Task: estimate the r2SCAN+U result for orthorhombic Mg5MnNiO8 (space group Immm, orthorhombic).
Answer: net moment 0.33 μB per atom

Q: What does DFT-r2SCAN give for orthorhombic Ga2K (space group Imma, orthorhombic)?
A: The net moment is 0.00 μB per atom.

Task: estimate the DFT-r2SCAN result for Cs4MoRe2O12 (space group I-42d).
Answer: net moment 0.00 μB per atom

Task: estimate the r2SCAN+rVV10 result for hexagonal BiCaCs (space group P63/mmc, hexagonal).
Answer: net moment 0.00 μB per atom

Task: estimate the r2SCAN+rVV10 result for TlAcSe2 (space group Fm-3m).
Answer: net moment 0.00 μB per atom

Q: What does DFT-r2SCAN give for tetragonal Al2BaO6Th (space group P4/mmm, tetragonal)?
A: The net moment is 0.00 μB per atom.

Q: What does DFT-HSE06 give for X1-holmium oxyorthosilicate (remark: 4f moments left out)?
A: The net moment is 0.00 μB per atom.

Q: What does DFT-r2SCAN give for monoclinic F14LiNa4Sc3 (space group C2/m, monoclinic)?
A: The net moment is 0.00 μB per atom.

Q: What does DFT-r2SCAN give for elpasolite F6FeK2Na?
A: The net moment is 0.00 μB per atom.

Task: estimate the DFT-r2SCAN result for VMnB4 (space group P6mm) (remark: the magnetic order is undecided).
Answer: net moment 0.13 μB per atom

Task: estimate the DFT-PBE result for HfTa2V6 (space group P-3m1).
Answer: net moment 0.00 μB per atom

Q: What does r2SCAN+U give for trigonal Cl6MoTlV (space group P3m1, trigonal)?
A: The net moment is 0.67 μB per atom.

Task: estimate the DFT-PBE result for Mg2PtAgIn2 (space group F222).
Answer: net moment 0.00 μB per atom

Q: What does WC give for cubic KVF3 (potassium vanadium trifluoride) (space group Pm-3m, cubic) (using the KMgF3 cell parameters)?
A: The net moment is 0.60 μB per atom.

Q: What does DFT-r2SCAN give for tetragonal BeO16S4Sc2 (space group P-4, tetragonal)?
A: The net moment is 0.00 μB per atom.

Task: estimate the r2SCAN+rVV10 result for Bi3RuI2 (space group C2/m).
Answer: net moment 0.00 μB per atom

Task: estimate the r2SCAN+rVV10 result for K5Ti3O8 (space group P-1).
Answer: net moment 0.00 μB per atom

Q: What does rev-vdW-DF2 give for rhombohedral ClRb4 (space group R-3m, rhombohedral)?
A: The net moment is 0.00 μB per atom.

Task: estimate the r2SCAN+rVV10 result for orthorhombic Br6LiRb2Rh (space group Pnnm, orthorhombic).
Answer: net moment 0.00 μB per atom

Task: estimate the r2SCAN+rVV10 result for trigonal CF2Y2 (space group P-3m1, trigonal).
Answer: net moment 0.00 μB per atom

Task: estimate the DFT-r2SCAN result for tetragonal Mo4PSi (space group P4/mcc, tetragonal).
Answer: net moment 0.00 μB per atom

Task: estimate the DFT-r2SCAN result for monoclinic Al4Co2Si (space group C2/m, monoclinic).
Answer: net moment 0.00 μB per atom

Q: What does r2SCAN+D4 give for C4S4F6 (space group P-1)?
A: The net moment is 0.00 μB per atom.

Task: estimate the r2SCAN+U result for triclinic AsFeNaO4 (space group P1, triclinic).
Answer: net moment 0.00 μB per atom